{"compound": "Y2Si(PO4)2(P2O7)", "space_group": "P21212", "method": "r2SCAN meta-GGA", "field gradient Vzz (Y) [×10²¹ V/m²]": 3.94, "field gradient's asymmetry (Y)": 0.63, "field gradient Vzz (Si) [×10²¹ V/m²]": -0.90, "field gradient's asymmetry (Si)": 0.61}
{"compound": "triclinic zinc vanadium oxide (Zn2V3O8)", "space_group": "No. 1", "system": "T = 300 K", "method": "r2SCAN+U", "median free path (heat carriers) [nm]": 84, "median speed (heat carriers) [km/s]": 3.6, "median lifetime (heat carriers) [ps]": 22}
{"compound": "monoclinic magnesium titanium oxide (MgTi11O20)", "space_group": "No. 8", "method": "r2SCAN+U shifted to the HSE06 gap", "theoretical onset above band gap [eV]": 0.08, "onset of direct absorption at 10 per μm [eV]": 1.65, "direct absorption at 589 nm [per μm]": 17, "efficiency of an ideal solar cell 0.5 μm thick by direct absorption [%]": 29.0}
{"compound": "tetragonal Fe-Pd compound Fe4Pd5", "space_group": "No. 139", "method": "r2SCAN meta-GGA", "net magnetic moment [μB/atom]": 1.6}